DFT results

formula, space group, case, functional, depth ΔE of the deepest defect level from the closer of E_c and E_v [eV]
monoclinic Ba₅Ge₂N₆, C2/c, Cr_Ge, "r2SCAN, against HSE06's band edges", 0.83